DFT-r2SCAN run on Mg₂CoNiIr₂ [Ama2] finished: magnetic moment = 0.00 μB per formula unit